Computed values

compound	space group	theory	remark	result
AgZrTa	Cmme	EAM (force field)	doubtful: it relaxed to a cell whose proportions differ from the given one's by over 8%	unit cell volume (Z = 4) 235.4 Å³
NiZr2	I4/mcm	PBE	-	unit cell volume (Z = 4) 221.4 Å³
SnAg2Br6	P-31m	r²SCAN+rVV10	-	unit cell volume 262.6 Å³; number of atoms in the cell 9
β-HgS	F-43m	r²SCAN+rVV10	-	unit cell volume 204.9 Å³; number of formula units Z 4